{"formula": "Na2Cu4S3", "sg": "C2/m", "xc": "DFT-HSE06", "magnetic moment per formula unit [μB]": 0.00}
{"formula": "VSnS4", "sg": "P2/m", "xc": "vdW-DF-cx", "remark": "another spin order may be lower", "magnetic moment per formula unit [μB]": 0.68}